Simulation summary

| Crystal | Symmetry | Theory | Remark | net spin moment [μ_B/atom] | measured |
|---|---|---|---|---|---|
| La2VN2 | C2/m | r2SCAN meta-GGA | - | 0.00 | - |
| orthorhombic CN | Pnnm | r2SCAN meta-GGA | - | 0.00 | - |
| monoclinic V<sub>2</sub>OF<sub>5</sub> | Pc | r²SCAN+U | - | 0.38 | - |
| Mn3FeZnAl3 | P4mm | r2SCAN meta-GGA | - | 0.00 | - |
| tetragonal Co<sub>2</sub>NiPdN | P4/mmm | r2SCAN meta-GGA | - | 0.92 | - |
| monoclinic LaGd<sub>3</sub>Ta<sub>12</sub>O<sub>36</sub> | Cm | r2SCAN meta-GGA | the magnetic order is undecided | 0.13 | - |
| tetragonal Sr<sub>3</sub>Cr<sub>2</sub>O<sub>6</sub> | I4/mmm | r²SCAN+U | - | 0.00 | - |
| Ga2FeAsS3 | Cm | HSE06 hybrid DFT | not the ground state | 0.71 | - |
| Fe6ZnInN2 | R-3m | r2SCAN meta-GGA | - | 0.03 | - |
| trigonal MnGa<sub>2</sub>O<sub>4</sub> | P-3m1 | TASK | not the ground state | 0.70 | - |
| Nd2Ni4AlSi3 | P-4m2 | DFT (PBEsol) | - | 0.66 | - |
| rhombohedral WO<sub>3</sub> | R3c | r²SCAN+rVV10 | - | 0.00 | - |
| trigonal Zr<sub>3</sub>Te<sub>2</sub>S<sub>4</sub> | P3m1 | r²SCAN+rVV10 | - | 0.00 | - |
| hexagonal Sc<sub>5</sub>Pb<sub>3</sub> | P6<sub>3</sub>/mcm | rev-vdW-DF2 | - | 0.00 | - |
| tetragonal Sc<sub>2</sub>FeRh<sub>5</sub>B<sub>2</sub> | P4/mbm | r2SCAN meta-GGA | - | 0.47 | saturation moment per atom = 0.33 μB (ordered Ti3Co5B2 type, maximum measured value) |
| monoclinic MnPd<sub>6</sub>Cu<sub>3</sub> | P2<sub>1</sub>/m | r2SCAN meta-GGA | - | 0.00 | - |
| orthorhombic CuGeO<sub>3</sub> | Pmma | HSEsol | in its own antiferromagnetic order | 0.00 | - |
| orthorhombic Y<sub>2</sub>CoRh | Amm2 | r2SCAN meta-GGA | - | 0.00 | - |
| hexagonal UHSe | P-6m2 | r2SCAN meta-GGA | - | 1.00 | - |
| monoclinic Ni<sub>2</sub>GeTe<sub>3</sub> | P2<sub>1</sub> | r²SCAN+rVV10 | - | 0.00 | - |
| tetragonal Ca<sub>3</sub>GeSe<sub>3</sub>S | I-4 | r²SCAN+rVV10 | - | 0.00 | - |
| tetragonal La<sub>8</sub>Ge<sub>5</sub>Se | I-4 | r2SCAN meta-GGA | - | 0.12 | - |
| rhombohedral Mo<sub>3</sub>Te<sub>5</sub> | R-3m | r²SCAN+rVV10 | the magnetic order is undecided | 0.03 | - |
| orthorhombic SrLaMnFeO<sub>6</sub> | Pmma | r²SCAN+U | - | 0.00 | - |